Calculated properties

AlB3N4 [Imm2]; PET-MAD-S 1.6+D3(BJ) (machine-learned potential); volume of the unit cell (16 atoms) 162.4 Å³
WTeSe [C2/m]; PBE+D3(BJ); unit cell volume (24 atoms) 530.8 Å³
Rb2LiLuF6 [Fm-3m]; DFT (r2SCAN); unit cell volume (Z = 4) 606.8 Å³
Mg4Rh7P6 (magnesium rhodium phosphide) [Im-3m]; DFT (r2SCAN); unit cell volume (Z = 2) 483.5 Å³
CdSe [Fm-3m]; r2SCAN+rVV10; conventional cell volume 181.9 Å³; number of formula units Z 4; volume per atom 22.74 Å³
RhPt2 [I4/mmm]; DFT-PBEsol; unit cell volume 87.05 Å³; number of formula units Z 2; volume per atom 14.51 Å³
ZrNb5Au2 intermetallic [P-4m2]; OFR2; cell volume 143.1 Å³; number of atoms in the cell 8
B2 RuGa [Pm-3m]; HSE06+D3; cell volume V (Z = 1) 25.86 Å³